Simulation summary

Calculations on CaScPd6 in #123 with r2SCAN yield a volume of the unit cell of 131.3 Å³, a number of formula units Z of 1 and a volume per atom of 16.41 Å³.

With r2SCAN, we obtain for RbCrP2S7 in C2 a unit cell volume of 545.8 Å³, a number of formula units Z of 2 and a volume per atom of 24.81 Å³.

Calculations on Sc3InS6 in #146 with r²SCAN+rVV10 yield a volume of the unit cell (hexagonal axes, Z = 3) of 637.5 Å³.

With r²SCAN+rVV10, we obtain for Cu3SiTe in #139 a cell volume V (Z = 4) of 334.0 Å³.

Calculations on BiCdO2Cl in #11 with r2SCAN yield a unit cell volume (Z = 2) of 196.0 Å³.

Calculations on In3PAsSb in #8 with r2SCAN yield a cell volume V (Z = 2) of 355.0 Å³.

With r2SCAN, we obtain for HfGeSiO6 in #3 a volume of the conventional unit cell (9 atoms) of 161.2 Å³.

Calculations on BaRu2Sb2 in #139 with PBEsol yield a cell volume (Z = 2) of 234.1 Å³.

Calculations on TiNb in Cmmm with LDA yield a conventional cell volume (4 atoms) of 65.67 Å³.

With r2SCAN, we obtain for Zr2CoGa8 in P4/mmm a volume of the conventional unit cell (11 atoms) of 179.1 Å³.

With HSE06, we obtain for chalcopyrite ZnSiSb2 a cell volume (16 atoms) of 441.1 Å³.

Calculations on Sc2Bi2Sb2S9 in #8 with r²SCAN+D3(BJ) yield a cell volume (30 atoms) of 719.4 Å³.

With PBE, we obtain for rock-salt ZnO in Fm-3m a unit cell volume of 81.66 Å³, a number of atoms in the cell of 8 and a volume per atom of 10.21 Å³.

With PET-OMat-S (machine-learned potential), we obtain for FePt3 in #63 (remark: not the ground state) a cell volume V (16 atoms) of 238.8 Å³ and a volume per atom of 14.93 Å³.

Calculations on WSTe in #160 with optB88-vdW yield a unit cell volume (hexagonal axes) of 200.6 Å³ and a number of atoms in the cell of 9.

Calculations on ordered GaAs0.4Sb0.6 in #160 with HSE06 yield a cell volume (hexagonal axes) of 795.9 Å³ and a number of atoms in the cell of 30.

Calculations on ordered KSn0.5Ge0.5I3 in #6 with r2SCAN yield a cell volume V (10 atoms) of 438.2 Å³.

With PBE, we obtain for RaThCl6 in #43 a unit cell volume of 3156 Å³ and a number of formula units Z of 8.

With PBEsol, we obtain for CoBi2SnO6 in #146 a unit cell volume (hexagonal axes) of 392.1 Å³ and a number of formula units Z of 3.

With SevenNet-l3i5 (machine-learned potential), we obtain for Cr2O in #164 (remark: not the ground state) a cell volume V (Z = 1) of 44.44 Å³ and a volume per atom of 14.81 Å³.

Calculations on RbVRe2O8 in #164 with PBE+U yield a unit cell volume of 230.0 Å³ and a number of atoms in the cell of 12.

Calculations on MgInBi in #216 with r²SCAN+rVV10 yield a cell volume of 346.2 Å³, a number of atoms in the cell of 12 and a volume per atom of 28.85 Å³.

Calculations on Eu3V2O7 in #139 with r2SCAN yield a cell volume (Z = 2) of 292.6 Å³ and a volume per atom of 12.19 Å³.

Calculations on Sr7LaAs6 in #146 with PBE yield a unit-cell volume (hexagonal axes) of 1277 Å³, a number of atoms in the cell of 42 and a volume per atom of 30.40 Å³.